Simulation summary

DFT (r2SCAN) run on Al4SnO8 in C2/m finished: average first-shell bond length around the Al site = 1.871 Å